Computed values

According to r2SCAN+rVV10 shifted to the HSE06 gap, Y₃ScSe₆ in R3̄ has an optical absorption edge at 1 μm⁻¹ (direct transitions only) of 3.01 eV, a calculated absorption onset energy minus bandgap of 0.08 eV, an optical absorption edge at 10 μm⁻¹ (direct transitions only) of 3.28 eV, a direct optical absorption coefficient α at λ = 589 nm of 0.00 per μm and a limiting efficiency of a 0.5-micrometre-thick solar cell based on the direct absorption spectrum of 4.2 %. At the r2SCAN+rVV10 shifted to the HSE06 gap level, K5Na3Br8 in R-3m shows an optical absorption edge at 1 μm⁻¹ (direct transitions only) of 5.52 eV, a calculated absorption onset energy minus bandgap of 0.01 eV, an optical absorption edge at 10 μm⁻¹ (direct transitions only) of 6.26 eV, a direct optical absorption coefficient α at λ = 589 nm of 0.00 per μm and a limiting efficiency of a 0.5-micrometre-thick solar cell based on the direct absorption spectrum of 0.0 %.